Calculated properties

Crystal, Symmetry, Functional, Result
LiHTe, Pmc21, PET-OMAD-S+D3(BJ) (machine-learned potential), unit cell volume (Z = 4) 240.4 Å³
NbAu2, P6/mmm, PBE+D3, conventional cell volume (3 atoms) 50.79 Å³; volume per atom 16.93 Å³